First-principles data

optB86b-vdW run on Cu1 S4 Ta2 (P3m1, trigonal) finished: total magnetic moment per atom = 0.00 μ_B/atom